Task: estimate the r2SCAN meta-GGA result for orthorhombic Ni3Cs2Sb4 [Cmcm].
Answer: magnetic moment per formula unit 0.00 μB

Task: estimate the GGA-PBEsol result for Co5NiCu [I4mm] (remark: another spin order may be lower).
Answer: magnetic moment per formula unit 8.59 μB

Task: estimate the HSE06 hybrid DFT result for rhombohedral silver bismuth selenide [R-3m].
Answer: magnetic moment per formula unit 0.00 μB

Q: What does r2SCAN meta-GGA give for AcAsOSe2 [P21/m]?
A: The magnetic moment per formula unit is 0.00 μB.

Task: estimate the r2SCAN meta-GGA result for tetragonal OsNdGeSi2 [I4mm] (remark: 4f moments left out).
Answer: magnetic moment per formula unit 0.00 μB

Q: What does GGA-PBEsol give for Lu2O2Te [Pmmn]?
A: The magnetic moment per formula unit is 0.00 μB.

Task: estimate the r2SCAN meta-GGA result for ScZr3N5 [Cm].
Answer: magnetic moment per formula unit 0.00 μB

Task: estimate the r2SCAN meta-GGA result for tetragonal Pt4Ni3Al [I4/mmm].
Answer: magnetic moment per formula unit 3.53 μB